Task: estimate the r2SCAN+rVV10 result for U8NbMo2Tc [No. 47].
Answer: unit cell volume 214.6 Å³ and number of formula units Z 1

Task: estimate the r2SCAN+U result for Be2MoF6 [No. 38].
Answer: unit cell volume (18 atoms) 316.8 Å³

Task: estimate the DFT (r2SCAN) result for LaAcAg2Ge2 [No. 164].
Answer: unit cell volume (6 atoms) 151.1 Å³ and volume per atom 25.19 Å³

Task: estimate the DFT (PBEsol) result for Mg2Zr7C3N6 [No. 162].
Answer: unit cell volume 214.2 Å³, number of formula units Z 1 and volume per atom 11.90 Å³

Task: estimate the hybrid DFT (HSE06) result for Sr2ZrO4 [No. 55].
Answer: unit cell volume (14 atoms) 208.8 Å³

Q: What does DFT (PBEsol) give for FeCo4 [No. 12]?
A: The unit cell volume is 105.5 Å³ and the number of atoms in the cell is 10.

Task: estimate the MACE-MPA-0 (machine-learned potential) result for CaAg4Bi2 [No. 166].
Answer: unit cell volume (hexagonal axes, 21 atoms) 499.4 Å³

Q: What does DFT (r2SCAN) give for Na2ScBO4 [No. 82]?
A: The unit cell volume is 187.4 Å³ and the number of formula units Z is 2.

Task: estimate the DFT (r2SCAN) result for Ni8O7 [No. 164].
Answer: unit cell volume 276.9 Å³ and number of formula units Z 2

Q: What does DFT (PBEsol) give for indium bismuthide [No. 221]?
A: The unit cell volume (2 atoms) is 55.95 Å³ and the volume per atom is 27.97 Å³.

Task: estimate the DFT (r2SCAN) result for lanthanum diselenide [No. 71].
Answer: unit cell volume 357.0 Å³ and number of formula units Z 4

Task: estimate the SevenNet-0 (machine-learned potential) result for YNbO4 [Cmmm].
Answer: unit cell volume (12 atoms) 166.1 Å³

Q: What does DFT (r2SCAN) give for FeCo7 [No. 69]?
A: The unit cell volume is 350.4 Å³ and the number of atoms in the cell is 32.

Q: What does r2SCAN+U give for Mg3MoO6 [No. 146]?
A: The unit cell volume (hexagonal axes, 30 atoms) is 314.1 Å³ and the volume per atom is 10.47 Å³.

Q: What does GFN1-xTB (tight binding) give for Al2GaAs3 [P3m1]?
A: The unit cell volume is 134.7 Å³ and the number of atoms in the cell is 6.

Q: What does DFT (r2SCAN) give for TiPdZn2 [No. 59]?
A: The unit cell volume (Z = 2) is 115.6 Å³ and the volume per atom is 14.45 Å³.

Task: estimate the PET-MAD-S 1.6 (machine-learned potential) result for Sn4BiTe5 [I4/m].
Answer: unit cell volume (20 atoms) 658.1 Å³

Q: What does DFT (r2SCAN) give for WPt8 [No. 139]?
A: The unit cell volume is 274.9 Å³, the number of formula units Z is 2 and the volume per atom is 15.27 Å³.

Q: What does DFT (r2SCAN) give for MgCd2SSe2 [No. 44]?
A: The unit cell volume is 320.2 Å³, the number of formula units Z is 2 and the volume per atom is 26.69 Å³.

Q: What does r2SCAN+U+rVV10 give for ferrous fluoride [No. 12]?
A: The unit cell volume is 220.7 Å³ and the number of formula units Z is 6.

Q: What does GFN1-xTB (tight binding) give for spinel ZnGa2O4 [Fd-3m]?
A: The unit cell volume (Z = 8) is 654.4 Å³ and the volume per atom is 11.69 Å³.

Q: What does DFT (PBE) give for GaYN2 [No. 156]?
A: The unit cell volume is 60.58 Å³ and the number of atoms in the cell is 4.

Task: estimate the TM result for Sc2HfAu2 [No. 164].
Answer: unit cell volume 107.6 Å³ and number of formula units Z 1

Task: estimate the optB86b-vdW result for copper(II) oxide [No. 131].
Answer: unit cell volume 43.75 Å³ and number of formula units Z 2

Task: estimate the DFT (PBEsol) result for NaMgAlSe3 [No. 15].
Answer: unit cell volume (Z = 4) 567.4 Å³

Task: estimate the DFT (r2SCAN) result for IrSn8 [No. 189].
Answer: unit cell volume (9 atoms) 232.1 Å³

Q: What does PET-OMAD-S (machine-learned potential) give for α-germanium monotelluride [No. 160]?
A: The unit cell volume (hexagonal axes) is 156.6 Å³ and the number of formula units Z is 3.

Q: What does MACE-MPA-0 (machine-learned potential) give for CsRbV2N4 [F-43m]?
A: The unit cell volume is 581.8 Å³ and the number of formula units Z is 4.

Task: estimate the r2SCAN+U result for Li7Mn9Rh7O32 [No. 1].
Answer: unit cell volume (Z = 1) 569.8 Å³

Task: estimate the hybrid DFT (HSE06) result for VPt4Si5 [No. 156].
Answer: unit cell volume (Z = 1) 159.4 Å³

Q: What does DFT (r2SCAN) give for Y2Si2O7 [P41212]?
A: The unit cell volume is 535.5 Å³ and the number of atoms in the cell is 44.

Q: What does AM05 give for B2 TiRu?
A: The unit cell volume (Z = 1) is 28.12 Å³.